DFT results

At the DFT (r2SCAN) level, Zn2ZrF8 [C2/m] shows an electron density of states mass of 0.91 m_e, an effective density of conduction states at 300 K of 2.2e+19 per cm³, a distance to the next conduction band of 0.72 eV, a hole mass of 3.9 m_e, a hole density of states mass of 14 m_e and an effective density of valence states at 300 K of 1.2e+21 per cm³.
According to DFT (r2SCAN), Ba10(PO4)6S [P-3] has an electron density of states mass of 1.4 m_e, an effective density of conduction states at 300 K of 4.2e+19 per cm³, a distance to the next conduction band of 1.44 eV, a hole mass of 17 m_e, a hole density of states mass of 12 m_e and an effective density of valence states at 300 K of 1.1e+21 per cm³.
According to r²SCAN+rVV10, Cs2PuBr4F2 [C2/m] has an electron density of states mass of 13 m_e, an effective density of conduction states at 300 K of 1.2e+21 per cm³, a distance to the next conduction band of its spin of 0.07 eV, a distance to the conduction bottom of the other spin of 1.30 eV, a hole mass of 2.0 m_e and a hole density of states mass of 1.4 m_e.
According to r²SCAN+rVV10, Ba6Hf5S16 [#139] has an electron density of states mass of 0.65 m_e, an effective density of conduction states at 300 K of 1.3e+19 per cm³, a distance to the next conduction band of 0.00 eV, a hole mass of 1.5 m_e, a hole density of states mass of 2.3 m_e and an effective density of valence states at 300 K of 8.5e+19 per cm³.
According to DFT (r2SCAN), ThAgAsO [#129] has an electron density of states mass of 0.29 m_e, an effective density of conduction states at 300 K of 3.9e+18 per cm³, a distance to the next conduction band of 0.64 eV, a hole mass of 0.23 m_e, a hole density of states mass of 0.51 m_e and an effective density of valence states at 300 K of 9.1e+18 per cm³.
At the DFT (r2SCAN) level, TiP2S6 [#43] shows an electron density of states mass of 6.5 m_e, an effective density of conduction states at 300 K of 4.1e+20 per cm³, a distance to the next conduction band of 0.00 eV, a hole mass of 2.0 m_e, a hole density of states mass of 4.8 m_e and an effective density of valence states at 300 K of 2.6e+20 per cm³.
According to r²SCAN+rVV10, RbCrGeSe3 [P21/m] has an electron density of states mass of 0.70 m_e, an effective density of conduction states at 300 K of 1.5e+19 per cm³, a distance to the next conduction band of its spin of 0.06 eV, a distance to the conduction bottom of the other spin of 0.49 eV, a hole mass of 0.67 m_e and a hole density of states mass of 1.5 m_e.
According to DFT (r2SCAN), Ag2CrO4 [#62] has an electron density of states mass of 14 m_e, an effective density of conduction states at 300 K of 1.4e+21 per cm³, a distance to the next conduction band of 0.00 eV, a hole mass of 5.9 m_e, a hole density of states mass of 5.2 m_e and an effective density of valence states at 300 K of 3e+20 per cm³.
At the DFT (r2SCAN) level, Na3AgHf2Se6 [C2/m] shows an electron density of states mass of 1.0 m_e, an effective density of conduction states at 300 K of 2.5e+19 per cm³, a distance to the next conduction band of 0.18 eV, a hole mass of 0.64 m_e, a hole density of states mass of 0.70 m_e and an effective density of valence states at 300 K of 1.5e+19 per cm³.
At the r²SCAN+U level, BiNiO(AsO4) [#2] shows an electron density of states mass of 1.8 m_e, an effective density of conduction states at 300 K of 6e+19 per cm³, a distance to the next conduction band of its spin of 0.15 eV, a hole mass of 4.2 m_e, a hole density of states mass of 6.7 m_e and an effective density of valence states at 300 K of 4.4e+20 per cm³.
According to DFT (r2SCAN), K10PbHf3Mo12O48 [#148] has an electron density of states mass of 9.7 m_e, an effective density of conduction states at 300 K of 7.6e+20 per cm³, a distance to the next conduction band of 0.00 eV, a hole density of states mass of 14 m_e, an effective density of valence states at 300 K of 1.3e+21 per cm³ and a distance to the next valence band of 0.88 eV.
According to DFT (r2SCAN), Y2RhSbO7 [#74] has an electron density of states mass of 0.84 m_e, an effective density of conduction states at 300 K of 1.9e+19 per cm³, a distance to the next conduction band of 0.32 eV, a hole mass of 1.7 m_e, a hole density of states mass of 1.7 m_e and an effective density of valence states at 300 K of 5.7e+19 per cm³.
According to DFT (r2SCAN), RhPTe [#14] has an electron density of states mass of 1.3 m_e, an effective density of conduction states at 300 K of 3.8e+19 per cm³, a distance to the next conduction band of 0.00 eV, a hole mass of 0.33 m_e, a hole density of states mass of 0.60 m_e and an effective density of valence states at 300 K of 1.2e+19 per cm³.
According to r²SCAN+rVV10, C6H7NO6S2 [#2] has an electron density of states mass of 4.9 m_e, an effective density of conduction states at 300 K of 2.7e+20 per cm³, a distance to the next conduction band of 0.11 eV, a hole mass of 16 m_e, a hole density of states mass of 15 m_e and an effective density of valence states at 300 K of 1.5e+21 per cm³.
At the DFT (r2SCAN) level, Au2InGaO6 [#15] shows an electron density of states mass of 2.6 m_e, an effective density of conduction states at 300 K of 1.1e+20 per cm³, a distance to the next conduction band of 0.00 eV, a hole mass of 2.2 m_e, a hole density of states mass of 7.2 m_e and an effective density of valence states at 300 K of 4.8e+20 per cm³.
At the r²SCAN+U level, V(SO4)2 [#1] shows an electron density of states mass of 8.0 m_e, an effective density of conduction states at 300 K of 5.7e+20 per cm³, a distance to the next conduction band of its spin of 0.02 eV, a distance to the conduction bottom of the other spin of 0.93 eV, a hole mass of 16 m_e and a hole density of states mass of 8.0 m_e.
According to DFT (r2SCAN), MgTiF6 [#148] has an electron density of states mass of 48 m_e, an effective density of conduction states at 300 K of 8.4e+21 per cm³, a distance to the next conduction band of 0.00 eV, a hole mass of 7.2 m_e, a hole density of states mass of 15 m_e and an effective density of valence states at 300 K of 1.4e+21 per cm³.
According to r²SCAN+rVV10, Rb2LiNpCl6 [#225] has an electron density of states mass of 14 m_e, an effective density of conduction states at 300 K of 1.4e+21 per cm³, a distance to the next conduction band of its spin of 0.05 eV, a distance to the conduction bottom of the other spin of 0.74 eV, a hole mass of 16 m_e and a hole density of states mass of 12 m_e.
According to r²SCAN+rVV10, C6H13N3O9S2 [P-1] has an electron density of states mass of 8.7 m_e, an effective density of conduction states at 300 K of 6.4e+20 per cm³, a distance to the next conduction band of 0.07 eV, a hole density of states mass of 22 m_e, an effective density of valence states at 300 K of 2.5e+21 per cm³ and a distance to the next valence band of 0.00 eV.